AgInAsCl (I212121) by PET-OMat-S (machine-learned potential) -> cell volume V (Z = 4) 482.1 Å³
rhombohedral ordered K₂S₀.₅Se₀.₅ (R3̄m) by GGA-PBEsol -> cell volume V (hexagonal axes, 18 atoms) 619.7 Å³